DFT results

Crystal & Space group & Method & Remark & Result \\
\hline
TiVCo$_2$Sb$_2$ & P$\bar{4}$m2, No. 115 & MS0 & another spin order may be lower & total spin moment 1.00 μB/formula unit \\
YbZnCl$_5$ & C2/m, No. 12 & r²SCAN & - & net magnetic moment per formula unit 0.00 μB \\
CuAl$_7$ & Fm$\bar{3}$m, No. 225 & r²SCAN & - & magnetic moment 0.00 μB per formula unit \\
AgNb$_3$VS$_8$ & R3m, No. 160 & r2SCAN+rVV10 & the magnetic order is undecided & net magnetic moment 2.00 μB/formula unit \\
CoPd & P4/nmm, No. 129 & HSE & - & net moment 2.26 μB per formula unit \\
V6MnIn & Pm-3 & r²SCAN & - & total magnetic moment 0.37 μB/formula unit \\
MgMnCl4 & P2/m & GGA-PBEsol & other calculations of this phase find no net moment & net moment per formula unit 5.00 μB \\
CuPtSe2 & P2/m & r2SCAN+rVV10 & - & magnetic moment 0.00 μB per formula unit \\
PrAgSb$_2$ & P4/nmm, No. 129 & HSE12 & other calculations of this phase find no net moment & magnetic moment 2.05 μB per formula unit \\
Mn$_2$SbBi & P$\bar{6}$m2, No. 187 & GGA-PBE & - & magnetic moment per formula unit 6.81 μB \\
Cd$_4$FeOTe$_2$Se$_2$ & C2, No. 5 & GGA-PBEsol & another spin order may be lower & magnetic moment 4.01 μB/formula unit \\
W$_2$NiRu & Cmcm, No. 63 & r²SCAN & - & total spin moment 0.00 μB/formula unit \\
TiAu$_2$Cu & P4mm, No. 99 & MS-PBEl & another spin order may be lower & net moment per formula unit 0.96 μB \\
LiRhSe$_2$ & P$\bar{3}$m1, No. 164 & optB86b-vdW & - & net moment per formula unit 0.00 μB \\
Ti6CuZn2 & I4/mmm & r²SCAN & - & total magnetic moment per formula unit 0.00 μB \\
TiMo$_4$N$_3$ & Cccm, No. 66 & LDA & - & total spin moment per formula unit 0.00 μB \\
NaMgPO4 & P21 & r2SCAN+rVV10 & - & magnetic moment 0.00 μB/formula unit \\
Y$_3$ScP$_4$ & C2/m, No. 12 & r²SCAN & - & total magnetic moment 0.00 μB/formula unit \\
CaFe$_4$Sb$_{12}$ & Im$\bar{3}$, No. 204 & r²SCAN & - & total magnetic moment 0.00 μB/formula unit \\
BaHf(BO$_3$)$_2$ & R$\bar{3}$c, No. 167 & r²SCAN & - & net moment per formula unit 0.00 μB \\
Am$_4$AsP$_3$ & Pm$\bar{3}$m, No. 221 & GGA-PBEsol & another spin order may be lower & total spin moment 24.00 μB/formula unit \\
Ba$_2$Fe$_3$O$_5$ & Immm, No. 71 & r²SCAN & another spin order may be lower & net moment 12.0 μB per formula unit \\
Ra$_2$BiO$_4$ & I4/mmm, No. 139 & r²SCAN & - & total spin moment 0.00 μB/formula unit \\
CrSi$_{23}$O$_{48}$ & C2, No. 5 & r²SCAN & the magnetic order is undecided & net moment per formula unit 2.00 μB \\
BaNiTe$_3$ & P$\bar{1}$, No. 2 & r²SCAN & the magnetic order is undecided & total magnetic moment 1.09 μB/formula unit \\
Ba$_4$Pb$_2$Ti$_4$SnNb$_4$O$_{24}$ & P$\bar{4}$2m, No. 111 & r²SCAN & - & magnetic moment 0.00 μB/formula unit \\
Sr$_2$SiS$_4$ & P2$_1$, No. 4 & r²SCAN & - & net moment 0.00 μB/formula unit \\
NaBiO$_2$ & C2/c, No. 15 & r²SCAN & - & net magnetic moment per formula unit 0.00 μB \\
BDyRu$_2$ & P6$_2$22 & r²SCAN & 4f moments left out & magnetic moment 0.00 μB per formula unit \\
Ag$_2$MgSnTe$_4$ & I$\bar{4}$, No. 82 & r2SCAN+rVV10 & - & magnetic moment 0.00 μB per formula unit \\
Bi$_2$O$_3$ & Pbca, No. 61 & r2SCAN+rVV10 & - & total magnetic moment 0.00 μB per formula unit \\
HfMn5O6 & P-6 & GGA-PBE & not the ground state & total spin moment per formula unit 20.43 μB \\